{"compound": "C16H14N2O", "space_group": "P21/m", "method": "r2SCAN+rVV10", "cell volume per atom [Å³/atom]": 9.3}
{"compound": "C4H20MnN2O10S2", "space_group": "P-1, No. 2", "method": "HSE", "ion-clamped dielectric constant": 2.49, "real part of the refractive index": 1.58, "double refraction": 0.052, "sub-gap reflectivity R": 0.050, "optical polarizability [Å³ per formula unit]": 25.9}